monoclinic NaDyNiWO6 (P21) (at a temperature of 300 K) was studied in r2SCAN+U, where its lattice thermal conductivity along the a axis equals 4.7 W/m-K, its κ_lat (b axis) equals 4.5 W/m-K and its κ_lat (c axis) equals 3.7 W/m-K.
Ta2Si (I4/mcm) (at 600 K) was studied in r²SCAN (remark: metallic, and in good metals electrons carry most of the heat; by r2SCAN, their part is 21 W/(m K) at 300 K; the lattice part leaves out scattering by electrons, so may be too high), where its lattice contribution to the thermal conductivity equals 20 W/m-K, its isotopically pure lattice thermal conductivity equals 20 W/m-K, its κ_L at 100 nm grain size equals 12 W/m-K, its phonon thermal diffusivity equals 7.9 mm²/s, its isochoric volumetric heat capacity equals 2.51 MJ/(m³ K) and its anharmonic linewidth/frequency (heat-capacity-weighted, %) equals 0.46.
Within r²SCAN, AuGaS2 (Cc) (at 300 K) is found to have a lattice contribution to the thermal conductivity of 2.8 W/m-K, an isotopically pure lattice thermal conductivity of 2.8 W/m-K, a κ_L at 100 nm grain size of 1.6 W/m-K, a phonon thermal diffusivity of 1.6 mm²/s, an isochoric volumetric heat capacity of 1.71 MJ/(m³ K) and an anharmonic linewidth/frequency (heat-capacity-weighted, %) of 1.7.
Within r²SCAN, orthorhombic SrVO3Cl (Pnma) (at a temperature of 300 K) is found to have a lattice contribution to the thermal conductivity of 2.4 W/m-K, an isotopically pure lattice thermal conductivity of 2.4 W/m-K, a κ_L at 100 nm grain size of 2.2 W/m-K, a phonon thermal diffusivity of 1.1 mm²/s, an isochoric volumetric heat capacity of 2.12 MJ/(m³ K) and an anharmonic linewidth/frequency (heat-capacity-weighted, %) of 3.3.
Within r2SCAN+U, tetragonal Sr2MnHfO6 (I4/m) (at a temperature of 300 K) is found to have a lattice contribution to the thermal conductivity of 4.2 W/m-K, an isotopically pure lattice thermal conductivity of 4.2 W/m-K, a κ_L at 100 nm grain size of 3.8 W/m-K, a phonon thermal diffusivity of 1.6 mm²/s, an isochoric volumetric heat capacity of 2.69 MJ/(m³ K) and an anharmonic linewidth/frequency (heat-capacity-weighted, %) of 2.7.
monoclinic Sr3Ta2O8 (C2/c) (at a temperature of 600 K) was studied in r²SCAN, where its lattice contribution to the thermal conductivity equals 2.2 W/m-K, its isotopically pure lattice thermal conductivity equals 2.2 W/m-K, its κ_L at 100 nm grain size equals 1.8 W/m-K, its phonon thermal diffusivity equals 0.88 mm²/s, its isochoric volumetric heat capacity equals 2.53 MJ/(m³ K) and its anharmonic linewidth/frequency (heat-capacity-weighted, %) equals 5.4.